- Nb₂CuS₅O (space group P1, triclinic), ε_[010] = +3%, uniaxial: PBEsol+DMFT Sommerfeld constant 6.741 mJ/(mol K²)
- Mn₃Mo₃N (space group Fd-3m, cubic): r²SCAN E_above_hull 34 meV/atom, E_coh 4.66 eV/atom, DOS at the Fermi level 0.40 per eV per atom, bare Sommerfeld coefficient 6.65 mJ/(mol K²), crystallographic density Dx 8.65 g/cm^3
- Sm2Ni2In (space group Cmmm): r²SCAN DOS at the Fermi level 0.56 per eV per atom, bare Sommerfeld coefficient 6.55 mJ/(mol K²), crystallographic density Dx 8.34 g/cm^3
- Ru₁₈Ni₂Ti₉B₈ (space group P4/mbm, tetragonal): r²SCAN E_above_hull 37 meV/atom, E_coh 6.37 eV/atom, DOS at the Fermi level 0.43 per eV per atom, bare Sommerfeld coefficient 37.0 mJ/(mol K²), crystallographic density Dx 8.96 g/cm^3